Simulation summary

Task: estimate the GFN1-xTB (tight binding) result for ordered Ga$_{0.625}$Al$_{0.375}$As in R3m, No. 160 (R3m chemical order, 25% hetero-pairs) (remark: doubtful: it includes the strain energy of another functional's geometry).
Answer: energy measured from that of the R3m ordering with an unlike-pair fraction of 38% 6.753 meV per atom